Computed values

r²SCAN predicts that Y4Pd3Ag in Pmm2 has a bulk modulus of 83 GPa.
r²SCAN gives SrCa2GeN in P4/mmm a bulk modulus of 54 GPa.
r2SCAN+rVV10 gives C16H13ClN2S in P-1 a bulk modulus of 11 GPa.
r²SCAN predicts that MgPt2In2 in Pmmn has a bulk modulus of 114 GPa.